{"compound": "BaCu2Si", "space_group": "R-3m", "method": "DFT-r2SCAN", "resistivity ρ at 300 K [micro-ohm cm]": 24.1}
{"compound": "rock-salt gadolinium arsenide", "method": "DFT-PBEsol", "resistivity ρ at 300 K [micro-ohm cm]": 33.0}
{"compound": "Ti6Ge5", "space_group": "Ibam", "method": "DFT-r2SCAN", "resistivity ρ at 300 K [micro-ohm cm]": 170.0}
{"compound": "LaHfAu2Ga2", "space_group": "P-6m2", "method": "DFT-r2SCAN", "resistivity ρ at 300 K [micro-ohm cm]": 56.9}
{"compound": "CrB-type ZrAl", "space_group": "Cmcm", "method": "DFT-r2SCAN", "resistivity ρ at 300 K [micro-ohm cm]": 29.0, "experiment": "resistivity 105 μΩ cm (293 K)"}
{"compound": "ZrV2N", "space_group": "P4/nmm", "method": "DFT-PBEsol", "resistivity ρ at 300 K [micro-ohm cm]": 48.8}
{"compound": "PdNiSi2", "space_group": "Pmn2_1", "system": "in the unit cell of CoNiSi2", "method": "DFT-r2SCAN", "resistivity ρ at 300 K [micro-ohm cm]": 11.0}
{"compound": "La2Ru3RhSi4", "space_group": "P-4m2", "method": "DFT-r2SCAN", "resistivity ρ at 300 K [micro-ohm cm]": 23.0}
{"compound": "Sc12C5S7", "space_group": "C2/m", "method": "DFT-PBEsol", "resistivity ρ at 300 K [micro-ohm cm]": 23.0}
{"compound": "MgIn3", "space_group": "Pm-3m", "method": "DFT-r2SCAN", "resistivity ρ at 300 K [micro-ohm cm]": 8.3}
{"compound": "TaGe2 (tantalum digermanide)", "space_group": "P4/nmm", "method": "DFT-PBEsol", "resistivity ρ at 300 K [micro-ohm cm]": 24.7, "experiment": "TaGe2 (P6222): resistivity 70.5 μΩ cm (298 K)"}
{"compound": "La2Rh3Ni", "space_group": "R-3m", "method": "DFT-PBEsol", "resistivity ρ at 300 K [micro-ohm cm]": 30.3}